Crystal  Symmetry  Theory  Energy above hull [meV/atom]  Cohesive energy [eV/atom]  States at Fermi level [per eV per atom]  Unenhanced Sommerfeld coefficient [mJ/(mol K²)]  Density [g/cm³]  Formation energy with spin-orbit coupling [eV/atom]
AcZn2AlSi  Imm2  r2SCAN meta-GGA  4  3.39  0.24  2.80  6.77  -0.439